PET-OMAD-S (machine-learned potential) predicts that Ba₂IrCu (R3m, No. 160) (+0.75% (0001) biaxial strain) has a frequency of the lowest Γ-point optical mode (negative values denote imaginary frequencies) of 52.80 cm⁻¹.
r2SCAN predicts that AlAsTe (Pca2₁, No. 29) (at 600 kelvin) has a lattice contribution to the thermal conductivity of 2.6 W/(m·K), a monoisotopic lattice thermal conductivity of 2.6 W/(m·K), a phonon thermal conductivity for a grain size of 100 nm of 2.1 W/(m·K), a lattice component of thermal diffusivity of 1.5 mm²/s, a heat capacity at constant volume (Cv) of 1.76 MJ/(m³ K) and a heat-capacity-weighted mean anharmonic linewidth relative to frequency (%) of 3.2.
HSE06 predicts that TlSmSnBr₆ (P312, No. 149) (remark: 4f levels left out) has a calculated min. direct gap of 4.03 eV, a calculated SOC-corrected band gap of 3.63 eV and a calculated minimum direct band gap with spin-orbit coupling of 3.76 eV.
r2SCAN predicts that CaAsO3 (Cmcm) has a 450 nm reflectance of 38 %, a 550 nm reflectance of 39 %, a 633 nm reflectance of 39 % and a 650 nm reflectance of 39 %.
MACE-MPA-0 (machine-learned potential) gives HfCu (P4/nmm, No. 129) a K0 of 132 GPa.
HSE06 gives Lu₂MgWO₆ (P1, No. 1) a calculated min. direct gap of 1.84 eV.
r2SCAN gives PbSn₅S₆ (C2/m, No. 12) a calculated density of 5.533 g/cc, a mean NN distance of 2.862 Å, a unit-cell parameter a of 7.154 Å, a unit cell dimension b of 12.36 Å, a lattice parameter c of 7.146 Å and a conventional unit cell angle β of 109.4 degrees.
r²SCAN+rVV10 gives CdSb2 (P43212) an energy above the convex hull of 37 meV atom⁻¹, a cohesive energy of the solid of 2.32 eV atom⁻¹, a calculated density of 5.58 g/cc and a formation energy with SOC of -0.018 eV atom⁻¹.
r2SCAN predicts that Au2GeBi (R-3m) has a magnitude of the Bi quadrupole coupling constant of 49.4 MHz and a max. NQR freq. (Bi) of 8.24 MHz.
r2SCAN gives CaV₂Ru₃ (P4/mmm, No. 123) a position of the reflectivity dip of 740 nm and a R_min at the reflectivity dip of 58 %.
r2SCAN gives In3B2As5 (Imm2) (-1.5% biaxial strain in the (100) plane) a maximum distance from As to its first-shell neighbors of 2.249 Å and a perpendicular strain ε⊥ along the (100) normal of 1.010 %.
PBEsol gives WMoC (Pca2₁, No. 29) a volume per atom of 12.2 Å^3/atom.
r2SCAN gives LaIrIn₂ (Cmcm, No. 63) a Vzz(La) of 11.8 ×10²¹ V/m², a magnitude of the La quadrupole coupling constant of 58.9 MHz, a max. NQR freq. (La) of 12.4 MHz, a Vzz(In) of 8.45 ×10²¹ V/m² and a quadrupole asymmetry parameter for indium of 0.16.
r²SCAN shifted to the HSE06 gap predicts that CsRh₂F₇ (C2/c, No. 15) has a refractive index n for 589 nm light polarised at 44° to the c axis of 1.81, a refractive index for 589 nm light polarised at an angle of 17° to the a-axis of 1.82 and a b-axis refractive index at 589 nm of 1.83.
r²SCAN+rVV10 predicts that MgGaAlTeSe₃ (P1, No. 1) (at 600 kelvin) has a 100 × F_cubic/F_harmonic at classical thermal displacements of 26, a percentage contribution of four-phonon processes to the scattering of heat-carrying phonons of 14 and a percentage of lattice thermal conductivity from wave-like tunnelling of 3.
r2SCAN predicts that Pt₂AgZn₆ (C2/m, No. 12) (remark: metallic, and in good metals electrons carry most of the heat) has a B/G of 3.56, a longitudinal sound velocity vL of 4.07 km/s, a transverse sound velocity of 1.84 km/s, a mean sound speed of 2.07 km/s, a ΘD of 254 K and a κph,min of 0.73 W/(m·K).